Calculated properties

r2SCAN predicts that orthorhombic Au3SiBi in Pmn2_1, No. 31 has an Im ε_inter at ħω = 3 eV of 14 and an Im ε_inter at ħω = 5 eV of 5.7.
r2SCAN predicts that cubic Sr2Ca6P in Fm-3m, No. 225 has an Im ε_inter at ħω = 3 eV of 3.0 and an Im ε_inter at ħω = 5 eV of 2.6.
r2SCAN+rVV10 gives Ba3PdP4 in Immm an Im ε_inter at ħω = 0.5 eV of 8.9, an Im ε_inter at ħω = 0.75 eV of 4.2, an Im ε_inter at ħω = 1 eV of 5.1, an Im ε_inter at ħω = 1.25 eV of 13, an Im ε_inter at ħω = 1.5 eV of 13 and an Im ε_inter at ħω = 2 eV of 5.5.
r2SCAN gives orthorhombic HfTiW in Imma, No. 74 an Im ε_inter at ħω = 3 eV of 20 and an Im ε_inter at ħω = 5 eV of 9.0.
r2SCAN predicts that Sc3InCN in P-3m1 has an Im ε_inter at ħω = 3 eV of 8.6 and an Im ε_inter at ħω = 5 eV of 6.9.
r2SCAN gives La2RhSi2 in C2/m an Im ε_inter at ħω = 0.5 eV of 47, an Im ε_inter at ħω = 0.75 eV of 34, an Im ε_inter at ħω = 1 eV of 25, an Im ε_inter at ħω = 1.25 eV of 21, an Im ε_inter at ħω = 1.5 eV of 21 and an Im ε_inter at ħω = 2 eV of 16.
r2SCAN predicts that TmAgSi in P-62m has an Im ε_inter at ħω = 3 eV of 20 and an Im ε_inter at ħω = 5 eV of 7.9.
r2SCAN gives monoclinic Zr8C3N4 in C2/m, No. 12 an Im ε_inter at ħω = 3 eV of 7.9 and an Im ε_inter at ħω = 5 eV of 8.1.
r2SCAN gives LaNiRu in Imma an Im ε_inter at ħω = 3 eV of 22 and an Im ε_inter at ħω = 5 eV of 8.8.
r2SCAN predicts that orthorhombic La3IrZn in Fmmm, No. 69 has an Im ε_inter at ħω = 0.5 eV of 77, an Im ε_inter at ħω = 0.75 eV of 64, an Im ε_inter at ħω = 1 eV of 46, an Im ε_inter at ħω = 1.25 eV of 35, an Im ε_inter at ħω = 1.5 eV of 33 and an Im ε_inter at ħω = 2 eV of 21.
r2SCAN gives orthorhombic La3CO2 in Immm, No. 71 an Im ε_inter at ħω = 3 eV of 2.8 and an Im ε_inter at ħω = 5 eV of 3.9.
r2SCAN gives tetragonal Ta2Pd in P4/nmm, No. 129 an Im ε_inter at ħω = 3 eV of 17 and an Im ε_inter at ħω = 5 eV of 12.
r2SCAN gives Y3ScRh4 in P4/mmm an Im ε_inter at ħω = 3 eV of 8.2 and an Im ε_inter at ħω = 5 eV of 9.8.
r2SCAN gives tetragonal ordered SrGa0.5Al3.5 in P-4m2, No. 115 an Im ε_inter at ħω = 0.5 eV of 23, an Im ε_inter at ħω = 0.75 eV of 23, an Im ε_inter at ħω = 1 eV of 19, an Im ε_inter at ħω = 1.25 eV of 18, an Im ε_inter at ħω = 1.5 eV of 21 and an Im ε_inter at ħω = 2 eV of 33.
r2SCAN gives CaLaNi6Pd2B2 in P6/mmm an Im ε_inter at ħω = 0.5 eV of 56, an Im ε_inter at ħω = 0.75 eV of 47, an Im ε_inter at ħω = 1 eV of 46, an Im ε_inter at ħω = 1.25 eV of 40, an Im ε_inter at ħω = 1.5 eV of 27 and an Im ε_inter at ħω = 2 eV of 21.
r2SCAN predicts that tetragonal Y2NiIn8 in P4/mmm, No. 123 has an Im ε_inter at ħω = 0.5 eV of 68, an Im ε_inter at ħω = 0.75 eV of 52, an Im ε_inter at ħω = 1 eV of 38, an Im ε_inter at ħω = 1.25 eV of 34, an Im ε_inter at ħω = 1.5 eV of 34 and an Im ε_inter at ħω = 2 eV of 31.